First-principles data

[DFT-r2SCAN] rhombohedral CoPd2Sn4 (space group R-3m): mean atomic volume = 20 Å^3/atom
[DFT-r2SCAN] LuO3Pr perovskite: Pr root mean square displacement (1D RMSD) at 0 K = 0.034 Å, Lu root mean square displacement (1D RMSD) at 0 K = 0.029 Å, O root mean square displacement (1D RMSD) at 0 K = 0.059 Å